Computed values

Rb3K(TeO3)2 in P-3m1
functional: r2SCAN + spin-orbit coupling
spin splitting of the valence band: 0.00 meV
k-linear spin-splitting coefficient of the valence band: 0.00 eV Å
spin-orbit-induced spin splitting in the conduction band: 0.00 meV
SOC-induced spin-splitting parameter α (conduction band): 0.00 eV Å

Sr2Ca2P2O in I4/mmm
functional: r2SCAN
Pugh's ratio B/G: 1.35
longitudinal sound velocity v_L: 6.02 km s⁻¹
sound velocity v_T (shear mode): 3.68 km s⁻¹
v_m: 4.06 km s⁻¹
Θ_D: 422 K
minimum lattice thermal conductivity: 0.91 W/(m·K)

MgZrSb (magnesium zirconium antimonide) in P4/nmm
functional: r2SCAN
ε′(633 nm): 17
imaginary dielectric function ε_2(633 nm): 13

YNb2C3 (yttrium niobium carbide) in C2/m
functional: r2SCAN
mean atomic volume: 12.5 Å³/atom

(Ni0.75Rh0.25)2Ge in Pnma, chemically disordered alloy
functional: r2SCAN
formation energy: -0.32 eV per atom

Sr2LaTaN4 (strontium lanthanum tantalum nitride) in Pmn2_1, at 600 K
functional: r2SCAN
κ_lat (a axis): 3.7 W/(m·K)
lattice thermal conductivity along the b axis: 2.6 W/(m·K)
LTC along the c-axis: 4.6 W/(m·K)

In4PbBi3 intermetallic in I4/mcm
functional: r2SCAN+rVV10
electric field gradient V_zz at In: 1.38 ×10²¹ V/m²
In quadrupolar asymmetry parameter η_Q: 0.75
absolute value of the nuclear quadrupole coupling constant of indium: 25.8 MHz
position of the highest-frequency peak in the indium NQR spectrum: 4.09 MHz

TiIr7 intermetallic in Fm-3m
functional: PBEsol
remark: without LO-TO splitting
highest phonon wavenumber at q = 0 (without LO–TO splitting): 217 cm-1

β-silicon nitride, boron atom occupying a silicon lattice site next to a nitrogen vacancy
functional: HSE06
(2+/0) defect level above the top of the valence band: 1.16 eV
(2+/0) defect level below the bottom of the conduction band: 4.62 eV

CsCaPuBr6 (cesium calcium plutonium bromide) in P-31c
functional: r2SCAN+U
electric field gradient V_zz at Cs: -2.50 ×10²¹ V/m²
Cs quadrupolar asymmetry parameter η_Q: 0.19
absolute value of the nuclear quadrupole coupling constant of cesium: 0.207 MHz
position of the highest-frequency peak in the cesium NQR spectrum: 0.044 MHz
electric field gradient V_zz at Ca: -0.107 ×10²¹ V/m²
Ca quadrupolar asymmetry parameter η_Q: 0.17

InGa3N4(010) [Cm] [wurtzite (11-20)]/Ag2SO4(001) [Fddd] heterointerface
functional: r2SCAN+rVV10 with HSE06 band edges
valence-band offset (film minus the substrate): 0.997 eV
conduction-band offset (film minus the substrate): 0.0220 eV

Ge2Si2C in R3m, -1.2% biaxial strain in the (0001) plane
functional: r2SCAN
lowest zone-center optical phonon frequency (negative if imaginary): 54.05 cm-1

Ca2TaIr4Si3 in P-4m2
functional: r2SCAN
mean atomic volume: 17.5 Å³/atom

KWO3 (potassium tungsten oxide) in Pm-3m
functional: r2SCAN
D_calc: 7.45 g/cc
E_hull (compound itself excluded from the hull): -8 meV atom⁻¹
cohesive energy: 5.80 eV per atom
total DOS at the Fermi energy: 0.20 per eV per atom

CaAu4Cd2 in I4/mmm
functional: r2SCAN
remark: metallic, and in good metals electrons carry most of the heat
electron thermal conductivity k_e at 300 K (WF law): 54 W/(m·K)
Pugh's ratio B/G: 3.68
longitudinal sound velocity v_L: 3.24 km s⁻¹
sound velocity v_T (shear mode): 1.45 km s⁻¹
v_m: 1.63 km s⁻¹
Θ_D: 178 K
minimum lattice thermal conductivity: 0.46 W/(m·K)

Hf3TiPd2 intermetallic in P4mm
functional: PBEsol
lowest zone-center optical phonon frequency (negative if imaginary): 66.24 cm-1

Ca3VN3 in Cmcm
functional: SCAN+rVV10
remark: doubtful: it includes the strain energy of another functional's geometry
formation energy: -1.33 eV per atom

NaCuTe2Se4 in I-42m
functional: HSE06
calculated VBM–CBM gap: 0.00 eV

BaSrGa2Ge2 (barium strontium gallium germanide) in P6_3/mmc
functional: r2SCAN
CIE L*: 71
redness (a*): -2
b* coordinate in CIELAB colour space: 5
colour coordinate C* (CIELAB): 5

Sn0.75Ir0.25O2 in P4_2/mnm, chemically disordered alloy
functional: r2SCAN
D_calc: 7.97 g/cc

CoNiFe6 in Cmmm
functional: PBEsol+DMFT
largest paramagnetic-state d-shell local moment at long times: 2.067 μ_B
maximum instantaneous local moment of a d shell: 2.494 μ_B

TiNiPd2Pt2 intermetallic in Pmc2_1
functional: r2SCAN
Pt 5d orbital occupancy per atom: 9.0
mean energy of the filled platinum 5d states measured from the Fermi level: -3.72 eV

beta-LiAsSe2, positive charge carriers (holes)
functional: r2SCAN + spin-orbit coupling
remark: The undoped crystal's own electrons and holes change the coefficient by 10 μV/K or more up to 10¹⁹ per cm³ at 900 K, and the second set's often at heavier doping and lower temperature too. Those values, of which some even have their sign reversed, hang on the gap, and on giving electrons and holes the same relaxation time. r2SCAN usually makes a gap too narrow. HSE06 gives these bands a gap of 1.21 eV
thermoelectric power (TEP) at 900 K with doping of 1e+18 per cubic centimetre: -71 uV/K
thermoelectric power (TEP) at 900 K with doping of 1e+19 per cubic centimetre: 510 uV/K
thermoelectric power (TEP) at 900 K with doping of 1e+20 per cubic centimetre: 355 uV/K
thermoelectric power (TEP) at 900 K with doping of 1e+21 per cubic centimetre: 175 uV/K

Mn3Pt4Al in I4/mmm
functional: r2SCAN
Mn 3d orbital occupancy per atom: 5.5
mean energy of the filled manganese 3d states measured from the Fermi level: -3.19 eV
Pt 5d orbital occupancy per atom: 9.1
mean energy of the filled platinum 5d states measured from the Fermi level: -3.91 eV
Al 3p orbital occupancy per atom: 2.4
mean energy of the filled aluminum 3p states measured from the Fermi level: -4.71 eV